Task: estimate the PBEsol result for RhIn (space group P213, #198).
Answer: unit cell volume 134.2 Å³, number of atoms in the cell 8 and volume per atom 16.77 Å³

Q: What does r²SCAN give for KSrCO3F (space group P-6m2)?
A: The unit cell volume (7 atoms) is 112.7 Å³.